Simulation summary

We ran r²SCAN on TiRu2MoN4 [#164] and found that its unit cell volume is 79.69 Å³ and its number of atoms in the cell is 8.
When PbHg10TcTe4S8 [#1] is calculated with r²SCAN+rVV10, the unit cell volume (Z = 1) is 679.7 Å³.
When Na2Bi2S3Se [#44] is calculated with PET-OMat-S (machine-learned potential), the volume of the unit cell is 397.9 Å³, the number of formula units Z is 2 and the volume per atom is 24.87 Å³.
When ordered Ba0.5Sr0.5TiO3 [#25] is calculated with MACE-MPA-0+D3(BJ) (machine-learned potential), the unit cell volume is 125.6 Å³ and the number of atoms in the cell is 10.
We ran PBEsol on Cr6AlGe [Pm-3] and found that its unit cell volume is 93.28 Å³ and its number of formula units Z is 1.
We ran PBE+U on Ag4FeNi3O8 [#12] and found that its unit-cell volume is 390.4 Å³ and its number of atoms in the cell is 32.
When titanium(IV) oxide (TiO2) [#154] is calculated with PBEsol, the cell volume V (9 atoms) is 177.9 Å³.
When GeNbCSn [#25] is calculated with r²SCAN, the unit-cell volume is 78.70 Å³ and the number of atoms in the cell is 4.
We ran r²SCAN on Cs4SnGeI11Cl [Cm] and found that its unit cell volume is 1598 Å³, its number of formula units Z is 2 and its volume per atom is 44.40 Å³.
We ran MACE-MPA-0 (machine-learned potential) on SrCu2Ge [#166] and found that its cell volume (hexagonal axes) is 252.8 Å³ and its number of atoms in the cell is 12.
When AlO(OH) [Pmn21] is calculated with r²SCAN+rVV10, the conventional cell volume (8 atoms) is 56.00 Å³.
We ran r²SCAN on VMoAs2 [#194] and found that its unit-cell volume is 129.7 Å³, its number of formula units Z is 2 and its volume per atom is 16.21 Å³.
When Sc3Ru2IrAl3 [#189] is calculated with r²SCAN, the unit cell volume is 152.5 Å³ and the number of atoms in the cell is 9.
When Ba2SrPb2O7 [#8] is calculated with r²SCAN, the unit-cell volume is 792.5 Å³ and the number of atoms in the cell is 48.
We ran PBEsol on Nb3W [#123] and found that its cell volume V (Z = 1) is 67.66 Å³ and its volume per atom is 16.92 Å³.
When GaPbBi2 [#225] is calculated with AM05, the cell volume V is 441.8 Å³ and the number of atoms in the cell is 16.